Calculated properties

We ran r2SCAN on orthorhombic Cr2 Ga2 O9 Sb2 [Pbam, No. 55] and found that its total spin moment is 0.00 μB/formula unit.
We ran r²SCAN+rVV10 on tetragonal ZrOS [P4/nmm, No. 129] and found that its total spin moment is 0.00 μB/formula unit.
We ran r2SCAN on tetragonal Mn-Ni-Al compound MnNiAl2 [I4/mmm, No. 139] and found that its total spin moment is 0.00 μB/formula unit.
When orthorhombic Sr-Rh-Cu compound SrRh2Cu3 [Cmmm, No. 65] is calculated with r2SCAN, the total spin moment is 0.00 μB/formula unit.
When L12 CrPt3 [Pm-3m] is calculated with PBEsol, the total spin moment is 2.62 μB/formula unit.
We ran LDA on LaNi4Cu [P-6m2] and found that its total spin moment is 0.00 μB/formula unit.
We ran LDA+U on cubic lithium cobalt fluoride (Li4CoF7) [F-43m, No. 216] (remark: other calculations of this phase find no net moment) and found that its total spin moment is 4.00 μB/formula unit.
We ran B3LYP on tetragonal F6 Ho1 K1 Na1 Rb1 [P42/mmc, No. 131] (remark: another spin order may be lower) and found that its total spin moment is 4.0 μB/formula unit.
We ran r²SCAN+SOC on tetragonal S1 Si1 U1 [P4/nmm, No. 129] (remark: other calculations of this phase find no net moment) and found that its total spin moment is 1.7 μB/formula unit.
When hexagonal hafnium indium nitride (Hf2InN) [P63/mmc, No. 194] is calculated with r²SCAN+rVV10, the total spin moment is 0.00 μB/formula unit.
When KBeP [C2/m] is calculated with r²SCAN+rVV10, the total spin moment is 0.00 μB/formula unit.
We ran optB86b-vdW on monoclinic titanium niobium tungsten oxide (TiNb2WO8) [C2/m, No. 12] and found that its total spin moment is 0.00 μB/formula unit.
When monoclinic Br1 Cl1 Se2 V2 [Pm, No. 6] is calculated with mTASK (remark: another spin order may be lower), the total spin moment is 4.00 μB/formula unit.
When trigonal Mo1 Nb1 Se2 Te2 [P3m1, No. 156] is calculated with r2SCAN, the total spin moment is 0.00 μB/formula unit.
When MnAu4 [I4/m] is calculated with r2SCAN, the total spin moment is 4.29 μB/formula unit.
When Ca2AgPI2 [P63/mmc] is calculated with r²SCAN+rVV10, the total spin moment is 0.00 μB/formula unit.